DFT results

We ran r²SCAN+rVV10 with HSE06 band edges on hexagonal SrTa4O11(11-20) with a cubic zinc selenide (110) overlayer and found that its barrier height for holes going from ZnSe to SrTa4O11 is 2.01 eV and its barrier height for electrons going from SrTa4O11 to ZnSe is -0.558 eV. When orthorhombic YW3B4 (space group Pmm2) is calculated with DFT (r2SCAN), the 44 component of the elastic stiffness tensor in Voigt notation is 171 GPa, the 55 component of the elastic stiffness tensor in Voigt notation is 165 GPa and the 66 component of the elastic stiffness tensor in Voigt notation is 214 GPa. We ran DFT (PBEsol) on monoclinic NbOClBr2 (space group C2) (uniaxial strain ε = -0.8% along [100]) and found that its calculated VBM–CBM gap is 1.92 eV. We ran DFT (PBEsol) on cubic ZrIrCuIn (space group F-43m) and found that its B0 is 170 GPa. We ran r²SCAN shifted to the HSE06 gap on rhombohedral CdGaPS (space group R3m) and found that its n(0) is 2.67, its high-frequency relative permittivity is 7.11, its n at 589 nm is 2.96, its long-wavelength Δn is 0.012, its Δn at 589 nm is 0.105 and its direct absorption onset at α = 1 μm⁻¹ is 2.19 eV. When rhombohedral Li4CeY3S8 (space group R-3m) is calculated with DFT (r2SCAN), the electron effective mass is 0.59 mₑ. When trigonal TeS (space group P3221) is calculated with HSE06+D3, the formation energy per atom is 0.06 eV/atom. When AgCuCdSiTe4 (space group I-4) is calculated with DD-r²SCANH, the calculated largest energy gap near the Fermi level is 1.184 eV and the calculated HOMO-LUMO gap is 1.184 eV.